[r2SCAN+U] InCr(BO3)2 in R-3: rms displacement of In along c at 298 K = 0.060 Å, root-mean-square displacement of indium perpendicular to the c axis at 298 K = 0.059 Å, rms displacement of Cr along c at 298 K = 0.057 Å, root-mean-square displacement of chromium perpendicular to the c axis at 298 K = 0.052 Å, rms displacement of B along c at 298 K = 0.071 Å, root-mean-square displacement of boron perpendicular to the c axis at 298 K = 0.060 Å
[r2SCAN+rVV10] Ba2S3Zn in Pnma, orthorhombic: RMS atomic displacement (Ba, a axis, 298 K) = 0.103 Å, b-axis RMS displacement of Ba at 298 K = 0.092 Å, rms displacement of Ba along c at 298 K = 0.098 Å, RMS atomic displacement (Zn, a axis, 298 K) = 0.099 Å, b-axis RMS displacement of Zn at 298 K = 0.110 Å, rms displacement of Zn along c at 298 K = 0.098 Å
[r2SCAN+rVV10] Al2Se4Sr in Cccm, orthorhombic: RMS atomic displacement (Se, a axis, 298 K) = 0.097 Å, b-axis RMS displacement of Se at 298 K = 0.109 Å, rms displacement of Se along c at 298 K = 0.107 Å
[r2SCAN+rVV10] NiPt2Se6 in C2/m, monoclinic: RMS atomic displacement (Se, a axis, 298 K) = 0.099 Å, b-axis RMS displacement of Se at 298 K = 0.086 Å, rms displacement of Se along c at 298 K = 0.094 Å
[r2SCAN+rVV10] AgCaSb in P6_3mc, hexagonal: rms displacement of Ca along c at 298 K = 0.098 Å, root-mean-square displacement of calcium perpendicular to the c axis at 298 K = 0.111 Å, rms displacement of Ag along c at 298 K = 0.166 Å, root-mean-square displacement of silver perpendicular to the c axis at 298 K = 0.107 Å, rms displacement of Sb along c at 298 K = 0.098 Å, root-mean-square displacement of antimony perpendicular to the c axis at 298 K = 0.089 Å
[DFT-r2SCAN] Ba3HfIr2O9 in P63/mmc: rms displacement of O along c at 298 K = 0.081 Å, root-mean-square displacement of oxygen perpendicular to the c axis at 298 K = 0.083 Å
[DFT-r2SCAN] barium aluminum tantalate (Ba2AlTaO6) in R-3m, rhombohedral: rms displacement of O along c at 298 K = 0.078 Å, root-mean-square displacement of oxygen perpendicular to the c axis at 298 K = 0.080 Å
[DFT-r2SCAN] Na2O12SrV4 in P4/nbm, tetragonal: rms displacement of O along c at 298 K = 0.117 Å, root-mean-square displacement of oxygen perpendicular to the c axis at 298 K = 0.115 Å
[DFT-r2SCAN] N3PSr2 in Cmce, orthorhombic: RMS atomic displacement (Sr, a axis, 298 K) = 0.075 Å, b-axis RMS displacement of Sr at 298 K = 0.081 Å, rms displacement of Sr along c at 298 K = 0.075 Å, RMS atomic displacement (P, a axis, 298 K) = 0.056 Å, b-axis RMS displacement of P at 298 K = 0.061 Å, rms displacement of P along c at 298 K = 0.057 Å
[r2SCAN+rVV10] Be2(BO3)(OH)·H2O in P1, triclinic: RMS atomic displacement (B, a axis, 298 K) = 0.061 Å, b-axis RMS displacement of B at 298 K = 0.061 Å, rms displacement of B along c at 298 K = 0.095 Å, RMS atomic displacement (O, a axis, 298 K) = 0.083 Å, b-axis RMS displacement of O at 298 K = 0.086 Å, rms displacement of O along c at 298 K = 0.111 Å
[DFT-r2SCAN] BaAl(BO3)F2 in P-62c: rms displacement of O along c at 298 K = 0.118 Å, root-mean-square displacement of oxygen perpendicular to the c axis at 298 K = 0.076 Å, rms displacement of F along c at 298 K = 0.089 Å, root-mean-square displacement of fluorine perpendicular to the c axis at 298 K = 0.120 Å
[r2SCAN+U] Ca2MoNbO6 in P2_1/c, monoclinic: RMS atomic displacement (Mo, a axis, 298 K) = 0.054 Å, b-axis RMS displacement of Mo at 298 K = 0.052 Å, rms displacement of Mo along c at 298 K = 0.054 Å, RMS atomic displacement (O, a axis, 298 K) = 0.080 Å, b-axis RMS displacement of O at 298 K = 0.080 Å, rms displacement of O along c at 298 K = 0.082 Å
[DFT-r2SCAN] BeSe2Zn in Pna2_1, orthorhombic: RMS atomic displacement (Zn, a axis, 298 K) = 0.102 Å, b-axis RMS displacement of Zn at 298 K = 0.100 Å, rms displacement of Zn along c at 298 K = 0.100 Å, RMS atomic displacement (Be, a axis, 298 K) = 0.098 Å, b-axis RMS displacement of Be at 298 K = 0.098 Å, rms displacement of Be along c at 298 K = 0.097 Å
[r2SCAN+U+rVV10] C4H8MnN2O6 in C2/c, monoclinic: RMS atomic displacement (O, a axis, 298 K) = 0.199 Å, b-axis RMS displacement of O at 298 K = 0.145 Å, rms displacement of O along c at 298 K = 0.179 Å
[DFT-r2SCAN] BrCuO2Sr2 in R-3m, rhombohedral: rms displacement of Br along c at 298 K = 0.108 Å, root-mean-square displacement of bromine perpendicular to the c axis at 298 K = 0.123 Å
[DFT-r2SCAN] LiCu2AsS4 in I-42m: rms displacement of Li along c at 298 K = 0.158 Å, root-mean-square displacement of lithium perpendicular to the c axis at 298 K = 0.141 Å, rms displacement of Cu along c at 298 K = 0.125 Å, root-mean-square displacement of copper perpendicular to the c axis at 298 K = 0.127 Å, rms displacement of As along c at 298 K = 0.084 Å, root-mean-square displacement of arsenic perpendicular to the c axis at 298 K = 0.090 Å
[DFT-r2SCAN] yttrium molybdate (Y2Mo3O12) in Pba2, orthorhombic: RMS atomic displacement (Y, a axis, 298 K) = 0.083 Å, b-axis RMS displacement of Y at 298 K = 0.082 Å, rms displacement of Y along c at 298 K = 0.083 Å, RMS atomic displacement (Mo, a axis, 298 K) = 0.084 Å, b-axis RMS displacement of Mo at 298 K = 0.083 Å, rms displacement of Mo along c at 298 K = 0.081 Å
[DFT-r2SCAN] Cu2GaSr in R-3m, rhombohedral: rms displacement of Sr along c at 298 K = 0.108 Å, root-mean-square displacement of strontium perpendicular to the c axis at 298 K = 0.123 Å, rms displacement of Cu along c at 298 K = 0.120 Å, root-mean-square displacement of copper perpendicular to the c axis at 298 K = 0.088 Å, rms displacement of Ga along c at 298 K = 0.160 Å, root-mean-square displacement of gallium perpendicular to the c axis at 298 K = 0.081 Å
[r2SCAN+rVV10] AlSiS in R-3m: rms displacement of Al along c at 298 K = 0.104 Å, root-mean-square displacement of aluminum perpendicular to the c axis at 298 K = 0.093 Å, rms displacement of Si along c at 298 K = 0.101 Å, root-mean-square displacement of silicon perpendicular to the c axis at 298 K = 0.088 Å, rms displacement of S along c at 298 K = 0.109 Å, root-mean-square displacement of sulfur perpendicular to the c axis at 298 K = 0.089 Å
[r2SCAN+rVV10] K2MnS2 in Ibam, orthorhombic: RMS atomic displacement (S, a axis, 298 K) = 0.144 Å, b-axis RMS displacement of S at 298 K = 0.135 Å, rms displacement of S along c at 298 K = 0.117 Å
[DFT-r2SCAN] β-NaFeO2-type lithium selenogallate: RMS atomic displacement (Se, a axis, 298 K) = 0.117 Å, b-axis RMS displacement of Se at 298 K = 0.112 Å, rms displacement of Se along c at 298 K = 0.112 Å
[DFT-r2SCAN] barium zinc oxide (BaZnO2) in Cmcm, orthorhombic: RMS atomic displacement (Ba, a axis, 298 K) = 0.074 Å, b-axis RMS displacement of Ba at 298 K = 0.083 Å, rms displacement of Ba along c at 298 K = 0.100 Å, RMS atomic displacement (Zn, a axis, 298 K) = 0.083 Å, b-axis RMS displacement of Zn at 298 K = 0.075 Å, rms displacement of Zn along c at 298 K = 0.077 Å
[DFT-r2SCAN] AlAsTe in Pca2_1, orthorhombic: RMS atomic displacement (Al, a axis, 298 K) = 0.097 Å, b-axis RMS displacement of Al at 298 K = 0.101 Å, rms displacement of Al along c at 298 K = 0.095 Å, RMS atomic displacement (As, a axis, 298 K) = 0.081 Å, b-axis RMS displacement of As at 298 K = 0.086 Å, rms displacement of As along c at 298 K = 0.080 Å
[DFT-r2SCAN] AlO6Y3 in Cmc2_1, orthorhombic: RMS atomic displacement (Y, a axis, 298 K) = 0.064 Å, b-axis RMS displacement of Y at 298 K = 0.066 Å, rms displacement of Y along c at 298 K = 0.063 Å, RMS atomic displacement (Al, a axis, 298 K) = 0.070 Å, b-axis RMS displacement of Al at 298 K = 0.064 Å, rms displacement of Al along c at 298 K = 0.058 Å
[r2SCAN+rVV10] C4H12O14P2Zn in P-1, triclinic: RMS atomic displacement (O, a axis, 298 K) = 0.148 Å, b-axis RMS displacement of O at 298 K = 0.134 Å, rms displacement of O along c at 298 K = 0.157 Å